{"compound": "Ca4SbNTe", "space_group": "Cmcm", "method": "r²SCAN+rVV10", "effective electron mass in the c direction [m_0]": 0.25, "conduction-band effective mass along a [m_0]": 0.25, "conduction-band effective mass along b [m_0]": 1.1}
{"compound": "Ruddlesden–Popper NaSmTiO4", "space_group": "P4/nmm", "method": "r2SCAN", "effective mass of conduction electrons within the a–b plane [m_0]": 0.61}
{"compound": "Y2ZrSe5", "space_group": "Pnma", "method": "r2SCAN", "conduction-band effective mass along b [m_0]": 0.50, "effective electron mass in the c direction [m_0]": 1.1, "conduction-band effective mass along a [m_0]": 1.8}
{"compound": "Ho2O2S", "space_group": "P-3m1", "method": "r2SCAN", "effective mass of conduction electrons within the a–b plane [m_0]": 0.61, "effective electron mass in the c direction [m_0]": 0.82}
{"compound": "VOF3", "space_group": "Cmc21", "method": "r²SCAN+rVV10", "effective electron mass in the c direction [m_0]": 1.6, "conduction-band effective mass along b [m_0]": 6.2}
{"compound": "Pb2MnO2Cl2", "space_group": "C2/m", "method": "r²SCAN+U+rVV10", "electron mass 10° off the a-axis [m_0]": 0.30, "conduction-band effective mass along b [m_0]": 0.52, "electron effective mass me* at 10° from the (001) normal [m_0]": 1.0}
{"compound": "SrPb2O2Br2", "space_group": "C2/m", "method": "r²SCAN+rVV10", "electron mass 3° off the a-axis [m_0]": 0.42, "conduction-band effective mass along b [m_0]": 0.53, "electron effective mass me* at 3° from the (001) normal [m_0]": 0.89}
{"compound": "RbYMnWO6", "space_group": "P21", "method": "r²SCAN+U", "conduction-band effective mass along b [m_0]": 3.7, "electron mass 4° off the a-axis [m_0]": 7.8, "electron effective mass me* at 4° from the (001) normal [m_0]": 42}
{"compound": "Rb2GaVF6", "space_group": "R-3m", "method": "r²SCAN+U", "effective mass of conduction electrons within the a–b plane [m_0]": 50}
{"compound": "HgCl2", "space_group": "Pnma", "method": "r²SCAN+rVV10", "conduction-band effective mass along a [m_0]": 0.39, "effective electron mass in the c direction [m_0]": 0.58, "conduction-band effective mass along b [m_0]": 0.87}
{"compound": "CdC7H2O6·3H2O", "space_group": "P1", "method": "r2SCAN", "electron m* at 15° relative to [1−10] [m_0]": 3.2, "electron m* at 20° relative to [110] [m_0]": 10, "electron effective mass me* at 13° from the (001) normal [m_0]": 11}
{"compound": "Cs3Ca2I2Br5", "space_group": "I4/mmm", "method": "r²SCAN+rVV10", "effective mass of conduction electrons within the a–b plane [m_0]": 0.49, "effective electron mass in the c direction [m_0]": 28}